[DFT-r2SCAN] EuPd3 [Pm-3m]: density of states at the Fermi energy = 1.51 per eV per atom
[DFT-r2SCAN] Cu2TiAl [Fm-3m]: Cu 3d partial density of states at the Fermi level per eV per Cu atom = 0.093, Ti 3d partial density of states at the Fermi level per eV per Ti atom = 1.02, Al 3p partial density of states at the Fermi level per eV per Al atom = 0.18
[DFT-r2SCAN] FeRu2Ir6 [C2/m]: mean Bader effective charge Q_B of Fe = 0.76 e, mean Bader effective charge Q_B of Ru = 0.24 e, mean Bader effective charge Q_B of Ir = -0.20 e
[r2SCAN+rVV10 shifted to the HSE06 gap] Rb4PdO2 [R-3m, No. 166]: computed onset energy in excess of the band gap E_g = 0.36 eV, direct absorption onset at α = 10 μm⁻¹ = 3.04 eV, α_dir(589 nm) = 0.00 per μm, ideal solar cell efficiency for a 0.5 μm thick absorber with direct absorption only = 9.0 %
[r2SCAN with HSE06 band edges] LiBa2ReN4 [P21/m, No. 11], lithium-on-barium antisite defect (Li(Ba)), site 2e, (x, y, z) = (0.69, 0.25, 0.42), μ limit with the lowest defect E_form (remark: further charges may be stable): formation energy for E_F in the middle of the band gap = 1.91 eV
[DFT-HSE06] IrSbBr6 [C2, No. 5]: computed lowest direct bandgap = 2.46 eV, computed SOC-corrected band gap = 2.22 eV, computed minimum direct band gap with spin-orbit coupling = 2.30 eV
[DFT-r2SCAN] GeSbSe glass (atomic ratio Ge:Sb:Se = 38:11:51) (remark: a learned potential made the glass): static dielectric constant = 19.466
[DFT-r2SCAN] Mn3CrTe4 [P-3m1]: imaginary dielectric function ε_2 (interband only) at 0.5 eV = 1.2, imaginary dielectric function ε_2 (interband only) at 0.75 eV = 7.2, imaginary dielectric function ε_2 (interband only) at 1 eV = 10, imaginary dielectric function ε_2 (interband only) at 1.25 eV = 6.9, imaginary dielectric function ε_2 (interband only) at 1.5 eV = 8.6, imaginary dielectric function ε_2 (interband only) at 2 eV = 9.3
[r2SCAN+rVV10] CsPBr3 [P-1, No. 2]: shortest P–Br bond length = 2.26 Å, nearest-neighbour Br–Br distance = 3.35 Å, shortest Cs–Br bond length = 3.49 Å
[B3LYP] YCuP2Se6 [P-31c, No. 163]: computed smallest direct gap = 2.360 eV
[HSE06+D3(BJ)] C7H5Br2NO2 [P-1], +3% uniaxial strain along [001], other dimensions held: computed electronic band gap = 3.78 eV
[DFT-r2SCAN] MgNiGa2 [Cmcm, No. 63]: absorption cross section per unit volume of a small sphere in water from 400 to 700 nm = 14 μm²/μm³, absorption cross section per unit volume of a small sphere in water from 700 to 1350 nm = 4.8 μm²/μm³
[r2SCAN+rVV10] TaO2(100) on top of SrAg5(0001): work per unit area to separate the interface into two free surfaces = 0.99 J m-2, minimum distance across the interface d_min = 2.44 Å, contact potential difference V_CPD = 0.66 eV
[DFT-r2SCAN] Ti8CN3 [C2/m, No. 12] (remark: the magnetic order is undecided): highest magnetic moment on any atom = 0.15 μB, magnetization = 0.18 T, modulus of the electron spin polarization P(E_F) = 0.00 %, min(E_non-FM) − E_FM = 3 meV per magnetic atom
[DFT-PBEsol] SrLuO4 [Cm, No. 8] (remark: doubtful: a missing or small moment may come from starting with too little spin, or none; without LO-TO splitting): highest Γ-point phonon frequency = 1022 cm⁻¹
[r2SCAN+rVV10] Ba4BiTe2Br [I4/mmm]: bulk modulus K = 29 GPa
[DFT-HSE06] CaCu2Te2 [P-3m1, No. 164]: computed electronic band gap = 1.85 eV
[DFT-r2SCAN] Au3Zn/c-BN(001): interfacial energy = 4.52 J m-2
[PET-OMAD-S (machine-learned potential)] TiV2Ga3 [Cmmm, No. 65], uniaxially strained by +1.2% along [010]: lowest zone-centre optic mode frequency (negative when imaginary) = 165.5 cm⁻¹
[DFT-HSE06] VW2N3 [R32, No. 155]: formation enthalpy = -0.53 eV per atom
[DFT-r2SCAN] Ca3Ni4As4 [Immm, No. 71]: absorption cross section per unit volume of a small sphere in water from 400 to 700 nm = 25 μm²/μm³, absorption cross section per unit volume of a small sphere in water from 700 to 1350 nm = 8.1 μm²/μm³
[DFT-r2SCAN] MgSnP2O7 [P-1, No. 2]: average volume of magnesium atoms by Bader partitioning = 5.4 Å3, average volume of tin atoms by Bader partitioning = 20.7 Å3, average volume of phosphorus atoms by Bader partitioning = 2.8 Å3, average volume of oxygen atoms by Bader partitioning = 15.3 Å3
[r2SCAN+U] K2MnCl2F2 [I4/mmm, No. 139]: magnetization M = 0.00 Bohr magnetons per atom
[DFT-r2SCAN] CaCuAg [P21/c]: stiffness matrix element C11 = 88.9 GPa, stiffness matrix element C12 = 42.8 GPa, stiffness matrix element C13 = 57.1 GPa, stiffness matrix element C22 = 82.6 GPa, stiffness matrix element C23 = 43.1 GPa, stiffness matrix element C33 = 80.4 GPa
[DFT-r2SCAN] HfPt2 [Cmcm, No. 63]: stiffness matrix element C11 = 318 GPa, stiffness matrix element C12 = 197 GPa, stiffness matrix element C13 = 154 GPa, stiffness matrix element C22 = 244 GPa, stiffness matrix element C23 = 162 GPa, stiffness matrix element C33 = 378 GPa
[DFT-r2SCAN] YSc5N6 [C2/m, No. 12]: square root of the a-axis mean-square displacement of Y at 298 K = 0.052 Å, root mean square displacement (RMSD) of Y along the crystallographic b axis at 298 K = 0.052 Å, r.m.s. amplitude of thermal vibration of Y along the c-axis at T = 298 K = 0.052 Å, square root of the a-axis mean-square displacement of Sc at 298 K = 0.059 Å, root mean square displacement (RMSD) of Sc along the crystallographic b axis at 298 K = 0.059 Å, r.m.s. amplitude of thermal vibration of Sc along the c-axis at T = 298 K = 0.059 Å
[DFT-r2SCAN] ThRhSi3 [I4mm]: Fermi-level density of states g(E_F) in the presence of SOC = 0.31 per eV per atom
[RS-DDH] Ba2SrCaS4 [P2/m, No. 10]: computed largest eigenvalue gap in the neighborhood of the Fermi level = 3.695 eV, computed energy of the lowest unoccupied state relative to the highest occupied state = 3.695 eV
[DFT-HSE06] aluminum nitride (AlN), germanium–vacancy defect pair (Ge(Al)–V(N)) (remark: Ge_Al–v_N(-4) may not be converged; shallow levels aren't counted): most negative stable charge state = -4 e
[DFT-r2SCAN] Nb2Co2Zn [P4/mbm] (remark: The state that began with all its spins parallel has moments of quite other sizes, and lies 31 meV per spin above this order in r2SCAN, which is far less than in the model. So its spins don't follow the model, and none of these values can be relied on): Néel point = 221 K, MFA critical temperature T_c = 312 K
[SevenNet-l3i5 (machine-learned potential)] TaZnAl2 [P4/mmm, No. 123]: lowest zone-centre optic mode frequency (negative when imaginary) = 112.3 cm⁻¹
[DFT-r2SCAN] Ca2IrGa3 [P63/mmc]: R at λ = 450 nm = 51 %, R at λ = 550 nm = 50 %, R at λ = 633 nm = 52 %, R at λ = 650 nm = 51 %